First-principles data

compound; space group; case; theory; result
Sr2GeSb2; P2_1/c; -; r2SCAN+rVV10; "Pugh's ratio B/G 1.57; longitudinal sound velocity vL 3.64 km/s; vt 2.14 km/s; average sound speed v_avg 2.37 km/s; Debye temperature TD 222 K; minimum lattice thermal conductivity κ_min 0.44 W/(m K)"
Mn3Pt; Pm-3n; -; PBEsol+DMFT; "largest local d moment surviving at long times in the paramagnet 3.685 μB; largest unscreened (instantaneous) d-shell local moment 3.817 μB"
La2Zr2O7; Cmc21; (010) surface, ending in LaO over O, from the bulk band edges; HSE06; valence band maximum below the vacuum level 7.2 eV
Cd2HgZnTe4 (cadmium mercury zinc telluride); Amm2; -; r²SCAN; average electron effective mass 0.06 m₀
C14H17ClN2OS2; P-1; -; r2SCAN + spin-orbit coupling; "hole-band spin splitting 0.00 meV; VB spin-splitting coefficient α 0.00 eV Å; SOC-induced conduction-band spin splitting 0.00 meV; k-linear conduction-band spin-splitting coefficient 0.00 eV Å"
C10H12Cl4MnN2; P-1; -; r2SCAN+rVV10; average on-site plus induced spin moment μs per Mn 5 μB
NaCl-type PrN; -; -; r²SCAN; "Pugh's ratio B/G 1.46; longitudinal sound velocity vL 6.13 km/s; vt 3.67 km/s; average sound speed v_avg 4.06 km/s; Debye temperature TD 463 K; minimum lattice thermal conductivity κ_min 1.1 W/(m K)"
Y2Sn3Si2; C2/m; -; r²SCAN; Sn-site bond distance averaged over the first neighbor shell 3.170 angstrom